Computed values

Compound	Space group	Functional	Result
FrCsAgInCl₆	F-43m, cubic	PBEsol	unit cell volume 1126 Å³; number of atoms in the cell 40; volume per atom 28.16 Å³
Ru₂RhAl₃	P-3m1, trigonal	PBE	volume of the conventional unit cell 81.02 Å³; number of formula units Z 1; volume per atom 13.50 Å³
Li₂BaSrF₆	P4/mmm, tetragonal	PBEsol	volume of the unit cell (10 atoms) 118.1 Å³
SnPbS2	P4/mmm	PBEsol	conventional cell volume (4 atoms) 98.42 Å³
Y₂Sc₃Ga₂N₇	I4mm, tetragonal	MACE-MPA-0 (machine-learned potential)	unit cell volume (28 atoms) 342.8 Å³
BaMnGe	P4/nmm, tetragonal	r²SCAN	cell volume V (Z = 2) 161.7 Å³
dysprosium gallium garnet (Dy₃Ga₅O₁₂)	-	PBE+D3	cell volume (160 atoms) 1875 Å³
CaScNi₂Ga₂	P-3m1, trigonal	r²SCAN	volume of the unit cell (6 atoms) 107.0 Å³